Simulation summary

Q: What does optPBE-vdW give for cubic NbRh₃ [Pm-3m]?
A: The density of states within about 0.2 eV of the Fermi level is 0.607 states/eV per atom and the mean Fermi velocity is 5.057 10⁵ m/s.

Q: What does G₀W₀@r²SCAN give for CaPo [Fm-3m]?
A: The computed least direct gap by G0W0, before the exciton is 3.14 eV.